Computed values

Compound  Symmetry  Method  Result  measured
C9H13NO2S  P2_1, #4  r2SCAN+rVV10 shifted to the HSE06 gap  index of refraction at 15° to the a-axis for a wavelength of 589 nm 1.62; n (E ∥ b, λ = 589 nm) 1.75; refractive index at 21° from [001] at a wavelength of 589 nm 1.87  -
C13H10Br2N2O  C2/c, #15  r2SCAN+rVV10 shifted to the HSE06 gap  refractive index at 26° from [001] at a wavelength of 589 nm 1.71; n (E ∥ b, λ = 589 nm) 1.82; index of refraction at 29° to the a-axis for a wavelength of 589 nm 2.14  -
Fr2SiP2  Ibam, #72  r2SCAN+rVV10 shifted to the HSE06 gap  refractive index na at 589 nm 2.60; n (E ∥ b, λ = 589 nm) 2.61; index of refraction along c at a wavelength of 589 nm 2.91  -
SrCaHf2O6  Imm2, #44  r2SCAN shifted to the HSE06 gap  refractive index na at 589 nm 1.98; n (E ∥ b, λ = 589 nm) 1.99; index of refraction along c at a wavelength of 589 nm 2.00  -
CeIn2PuSe4  P2/m, #10  r2SCAN+rVV10 shifted to the HSE06 gap  index of refraction at 51° to the b-axis for a wavelength of 589 nm 3.07; refractive index at 44° from [001] at a wavelength of 589 nm 3.11; index of refraction at 22° to the a-axis for a wavelength of 589 nm 3.19  -
AgCdAsO4  Fdd2, #43  r2SCAN shifted to the HSE06 gap  refractive index na at 589 nm 1.98; n (E ∥ b, λ = 589 nm) 1.99; index of refraction along c at a wavelength of 589 nm 1.97  -
CaNpO2Br  P2_1/m, #11  r2SCAN shifted to the HSE06 gap  index of refraction at 43° to the a-axis for a wavelength of 589 nm 2.09; refractive index at 30° from [001] at a wavelength of 589 nm 2.18; n (E ∥ b, λ = 589 nm) 2.20  -
PbVO(PO4)  P-1, #2  r2SCAN+U shifted to the HSE06 gap  n (λ = 589 nm, E nearly ⊥ ab) 1.97; index of refraction at 38° to the b-axis for a wavelength of 589 nm 2.01; index of refraction at 32° to the a-axis for a wavelength of 589 nm 2.06  -
C2H10AlN  P2_1/c, #14  r2SCAN+rVV10 shifted to the HSE06 gap  n (E ∥ b, λ = 589 nm) 1.58; n (λ = 589 nm, E nearly ⊥ ab) 1.60; index of refraction at 6° to the a-axis for a wavelength of 589 nm 1.62  -
Bi2FePdO6  P21/c  r2SCAN+U shifted to the HSE06 gap  index of refraction at 20° to the a-axis for a wavelength of 589 nm 3.12; refractive index at 55° from [001] at a wavelength of 589 nm 3.43; n (E ∥ b, λ = 589 nm) 3.51  -
Ba5Ge2Br2  Cmce, #64  r2SCAN+rVV10 shifted to the HSE06 gap  refractive index na at 589 nm 2.93; n (E ∥ b, λ = 589 nm) 2.71; index of refraction along c at a wavelength of 589 nm 2.80  -
MoSe4Br  P-1, #2  r2SCAN+rVV10 shifted to the HSE06 gap  index of refraction at 8° to the b-axis for a wavelength of 589 nm 3.17; refractive index na at 589 nm 3.68; RI (λ = 589 nm, ⊥ ab plane) 4.20  -
Fr2TlTaO4  Imm2, #44  r2SCAN+rVV10 shifted to the HSE06 gap  refractive index na at 589 nm 1.94; n (E ∥ b, λ = 589 nm) 1.93; index of refraction along c at a wavelength of 589 nm 1.92  -
Rb3Sc3USe8  R-3m, #166  r2SCAN+rVV10 shifted to the HSE06 gap  real part of the refractive index at 589 nm with the electric field perpendicular to c 2.72; index of refraction along c at a wavelength of 589 nm 2.23  -
KPaO2S  P4mm, #99  r2SCAN shifted to the HSE06 gap + spin-orbit coupling  real part of the refractive index at 589 nm with the electric field perpendicular to c 2.06; index of refraction along c at a wavelength of 589 nm 2.39  -
LiSnF3  R3m, #160  r2SCAN shifted to the HSE06 gap  real part of the refractive index at 589 nm with the electric field perpendicular to c 1.78; index of refraction along c at a wavelength of 589 nm 1.74  -
Cs2K2ZnBi2  R-3m, #166  r2SCAN shifted to the HSE06 gap + spin-orbit coupling  real part of the refractive index at 589 nm with the electric field perpendicular to c 2.77; index of refraction along c at a wavelength of 589 nm 3.79  -
Tb3CuSnS7  P6_3, #173  r2SCAN shifted to the HSE06 gap  real part of the refractive index at 589 nm with the electric field perpendicular to c 2.79; index of refraction along c at a wavelength of 589 nm 2.75  -
Na4Er3YSe8  R-3m, #166  r2SCAN+rVV10 shifted to the HSE06 gap  real part of the refractive index at 589 nm with the electric field perpendicular to c 2.57; index of refraction along c at a wavelength of 589 nm 2.39  -
CsFeP2O7  P21/c  r2SCAN+U shifted to the HSE06 gap  index of refraction at 25° to the a-axis for a wavelength of 589 nm 1.71; refractive index at 40° from [001] at a wavelength of 589 nm 1.75; n (E ∥ b, λ = 589 nm) 1.75  -
AgMgNiF6  C2/c, #15  r2SCAN+U shifted to the HSE06 gap  n (E ∥ b, λ = 589 nm) 2.03; refractive index at 41° from [001] at a wavelength of 589 nm 2.07; index of refraction at 39° to the a-axis for a wavelength of 589 nm 2.28  -
InPS4  C2221  r2SCAN+rVV10 shifted to the HSE06 gap  refractive index na at 589 nm 2.50; n (E ∥ b, λ = 589 nm) 2.59; index of refraction along c at a wavelength of 589 nm 2.58  InPS4 (I-4): refractive index = 2.3784 (at 577 nm, in the basal plane), refractive index = 2.4159 (at 643.8 nm, along c)
RbNb4Br11  Pmma, #51  r2SCAN+rVV10 shifted to the HSE06 gap  refractive index na at 589 nm 2.27; n (E ∥ b, λ = 589 nm) 2.80; index of refraction along c at a wavelength of 589 nm 2.26  -
Li2EuSiS4  I-42m, #121  r2SCAN shifted to the HSE06 gap  real part of the refractive index at 589 nm with the electric field perpendicular to c 2.17; index of refraction along c at a wavelength of 589 nm 2.16  -
C2H6Zn  P2_1/c, #14  r2SCAN+rVV10 shifted to the HSE06 gap  RI (λ = 589 nm, ⊥ ab plane) 1.67; refractive index na at 589 nm 1.76; n (E ∥ b, λ = 589 nm) 1.77  -
Rb2NaCmF6  I4/m  r2SCAN shifted to the HSE06 gap  real part of the refractive index at 589 nm with the electric field perpendicular to c 1.47; index of refraction along c at a wavelength of 589 nm 1.48  -
MnO(SO4)  C2/c, #15  r2SCAN+U shifted to the HSE06 gap  refractive index (589 nm, nearly ⊥ bc plane) 2.23; n (E ∥ b, λ = 589 nm) 2.28; refractive index at 8° from [001] at a wavelength of 589 nm 2.73  -
Bi4In9Ga3S24  Pm  r2SCAN+rVV10 shifted to the HSE06 gap  refractive index along a* (λ = 589 nm) 2.89; index of refraction along c at a wavelength of 589 nm 2.92; n (E ∥ b, λ = 589 nm) 2.99  -
Cu2HgSiSeS3  Cm, #8  r2SCAN shifted to the HSE06 gap  RI (λ = 589 nm, ⊥ ab plane) 2.94; n (E ∥ b, λ = 589 nm) 3.05; refractive index na at 589 nm 3.17  -
SrB4Se7  Pmn2_1, #31  r2SCAN shifted to the HSE06 gap  refractive index na at 589 nm 2.76; n (E ∥ b, λ = 589 nm) 2.71; index of refraction along c at a wavelength of 589 nm 2.76  -
Na5At4Cl  I4/mmm, #139  r2SCAN shifted to the HSE06 gap + spin-orbit coupling  real part of the refractive index at 589 nm with the electric field perpendicular to c 2.05; index of refraction along c at a wavelength of 589 nm 2.04  -
RaMnSbF  P4/nmm, #129  r2SCAN+rVV10 shifted to the HSE06 gap  real part of the refractive index at 589 nm with the electric field perpendicular to c 3.21; index of refraction along c at a wavelength of 589 nm 2.86  -